r2SCAN shifted to the HSE06 gap gives Bi2Te2O5(TeO3)2 in P21/c a direct-transition absorption onset at α = 1 × 10⁴ cm⁻¹ of 4.17 eV, a calculated offset of the absorption onset above the band gap of 0.11 eV, a direct-transition absorption onset at α = 10 × 10⁴ cm⁻¹ of 4.45 eV, a direct optical absorption coefficient α at λ = 589 nm of 0.00 per μm and a η_max of an ideal 0.5 μm thick solar cell (direct transitions only) of 0.0 %. r2SCAN+rVV10 shifted to the HSE06 gap gives C8H20N2O9 in C2/c, monoclinic a direct-transition absorption onset at α = 1 × 10⁴ cm⁻¹ of 5.35 eV, a calculated offset of the absorption onset above the band gap of 0.17 eV, a direct-transition absorption onset at α = 10 × 10⁴ cm⁻¹ of 6.49 eV, a direct optical absorption coefficient α at λ = 589 nm of 0.00 per μm and a η_max of an ideal 0.5 μm thick solar cell (direct transitions only) of 0.0 %. r2SCAN shifted to the HSE06 gap gives Ca4NdO10B3 in Cm, monoclinic (remark: 4f levels left out) a direct-transition absorption onset at α = 1 × 10⁴ cm⁻¹ of 6.73 eV, a calculated offset of the absorption onset above the band gap of 0.61 eV, a direct-transition absorption onset at α = 10 × 10⁴ cm⁻¹ of 7.17 eV, a direct optical absorption coefficient α at λ = 589 nm of 0.00 per μm and a η_max of an ideal 0.5 μm thick solar cell (direct transitions only) of 0.0 %. r2SCAN+U shifted to the HSE06 gap gives Sr3LuFeO6 in R-3c a direct-transition absorption onset at α = 1 × 10⁴ cm⁻¹ of 3.69 eV, a calculated offset of the absorption onset above the band gap of 0.27 eV, a direct-transition absorption onset at α = 10 × 10⁴ cm⁻¹ of 4.08 eV, a direct optical absorption coefficient α at λ = 589 nm of 0.00 per μm and a η_max of an ideal 0.5 μm thick solar cell (direct transitions only) of 0.8 %. r2SCAN+rVV10 shifted to the HSE06 gap gives Ba2BS6 in P21/c, monoclinic a direct-transition absorption onset at α = 1 × 10⁴ cm⁻¹ of 3.27 eV, a calculated offset of the absorption onset above the band gap of 0.03 eV, a direct-transition absorption onset at α = 10 × 10⁴ cm⁻¹ of 3.89 eV, a direct optical absorption coefficient α at λ = 589 nm of 0.00 per μm and a η_max of an ideal 0.5 μm thick solar cell (direct transitions only) of 2.1 %. r2SCAN shifted to the HSE06 gap predicts that Cs2SnP2O8 in P-3, trigonal has a direct-transition absorption onset at α = 1 × 10⁴ cm⁻¹ of 6.34 eV, a calculated offset of the absorption onset above the band gap of 0.59 eV, a direct-transition absorption onset at α = 10 × 10⁴ cm⁻¹ of 6.63 eV, a direct optical absorption coefficient α at λ = 589 nm of 0.00 per μm and a η_max of an ideal 0.5 μm thick solar cell (direct transitions only) of 0.0 %. r2SCAN+rVV10 shifted to the HSE06 gap gives C5H6ClN3 in P21/c, monoclinic a direct-transition absorption onset at α = 1 × 10⁴ cm⁻¹ of 4.23 eV, a calculated offset of the absorption onset above the band gap of 0.01 eV, a direct-transition absorption onset at α = 10 × 10⁴ cm⁻¹ of 4.28 eV, a direct optical absorption coefficient α at λ = 589 nm of 0.00 per μm and a η_max of an ideal 0.5 μm thick solar cell (direct transitions only) of 0.0 %. r2SCAN shifted to the HSE06 gap gives SnZnP2O7 in P-1, triclinic a direct-transition absorption onset at α = 1 × 10⁴ cm⁻¹ of 4.56 eV, a calculated offset of the absorption onset above the band gap of 0.09 eV, a direct-transition absorption onset at α = 10 × 10⁴ cm⁻¹ of 4.69 eV, a direct optical absorption coefficient α at λ = 589 nm of 0.00 per μm and a η_max of an ideal 0.5 μm thick solar cell (direct transitions only) of 0.0 %.